formula & symmetry & theory & remark & enthalpy of mixing ΔH_mix from the F4̄3m end members TaFe₄Cd and TaMn₄Cd [meV atom⁻¹] \\
\hline
Ta₂Mn₇FeCd₂ & Pm, No. 6 & r2SCAN & doubtful: it includes the strain energy of another functional's geometry & -1.646 \\